First-principles data

Zr2Ru12Si7 [P-6]
functional: r2SCAN
color coordinate L*: 79
CIELAB a*: -2
b*: -1
C*ab: 2

Y2MgNi2 [Immm]
functional: r2SCAN
color coordinate L*: 79
CIELAB a*: -1
b*: 4
C*ab: 4

Pt₃Mn₂Sr [P6/mmm]
functional: r2SCAN
color coordinate L*: 79
CIELAB a*: 2
b*: 3
C*ab: 4

GaCuPd₂ [Fm-3m]
functional: r2SCAN
color coordinate L*: 79
CIELAB a*: 1
b*: 10
C*ab: 10